Simulation summary

- TmCuSi [P63/mmc], (10-12) surface, ending in CuSi over 2 Tm: r2SCAN meta-GGA workfunction 3.3 eV
- orthorhombic AgCNS [Pnnm], +1% biaxial strain in the (001) plane: r2SCAN meta-GGA effective mass of electrons 0.83 m_0
- B5N2SbPAs [Cm]: r2SCAN+SOC volume 11 Å³/atom
- B<sub>3</sub>InN<sub>4</sub> [Cm, #8]: GFN1-xTB (tight binding) (remark: doubtful: it relaxed to a cell whose proportions differ from the given one's by over 8%) volume 12 Å³/atom